{"formula": "C16H15AgClN3", "sg": "No. 2", "xc": "DFT-HSE06", "theoretical band gap [eV]": 3.52}